Computed values

Cs2KYCl6 in Fm-3m
functional: HSE06
total spin moment per formula unit: 0.00 μB

SrAgGe2 in Cmcm
functional: r2SCAN
total spin moment per formula unit: 0.00 μB

HfNbSe4 in P3m1
functional: r²SCAN+rVV10
remark: the magnetic order is undecided
total spin moment per formula unit: 0.92 μB

potassium cyanate in Pnma
functional: r2SCAN
total spin moment per formula unit: 0.00 μB

Ru4CoNi5 in P2/m
functional: r2SCAN
remark: another spin order may be lower
total spin moment per formula unit: 6.16 μB

Nb4VSe8 in P6_3/mmc
functional: PBEsol
remark: other calculations of this phase find no net moment
total spin moment per formula unit: 1.66 μB

LiLuTeSe in R3m
functional: r2SCAN
total spin moment per formula unit: 0.00 μB

Zr2TiMnAl3 in P6mm
functional: mBEEF
remark: doubtful; another spin order may be lower
total spin moment per formula unit: 2.08 μB

LaMnO3 in R-3c
functional: PBEsol
total spin moment per formula unit: 3.65 μB

SrIrRhO6 in P312
functional: r2SCAN
remark: other calculations of this phase find no net moment
total spin moment per formula unit: 2.04 μB

MnTa19Nb4S16 in Pm
functional: LDA
total spin moment per formula unit: 0.00 μB

Pt5CoAl4 in P4/mmm
functional: LDA
remark: another spin order may be lower
total spin moment per formula unit: 1.83 μB

LuIrAl in Pnma
functional: PBE
total spin moment per formula unit: 0.00 μB

Cs2MnCl5 in P4/mmm
functional: r²SCAN+U+rVV10
total spin moment per formula unit: 0.00 μB

Cu3PSe3S in Pmn2_1
functional: r2SCAN
total spin moment per formula unit: 0.00 μB

TbHO in Pnma
functional: r2SCAN
remark: 4f moments left out
total spin moment per formula unit: 0.00 μB

Co2NiPd in P4/nmm
functional: PBEsol
total spin moment per formula unit: 4.36 μB

Fe8Rh3Al in Imm2
functional: r2SCAN
total spin moment per formula unit: 24.51 μB

CrVWO6 in P4_2nm
functional: r²SCAN+U
total spin moment per formula unit: 0.00 μB

LiBa4Bi3O11 in Amm2
functional: r²SCAN+rVV10
total spin moment per formula unit: 0.00 μB

Cr3Hf2Ta3C8 in P2/m
functional: BEEF-vdW
remark: another spin order may be lower
total spin moment per formula unit: 5.16 μB

UOs3B2 in P6/mmm
functional: r2SCAN
total spin moment per formula unit: 0.00 μB

Pd4Ni in I4/mmm
functional: r2SCAN
total spin moment per formula unit: 2.29 μB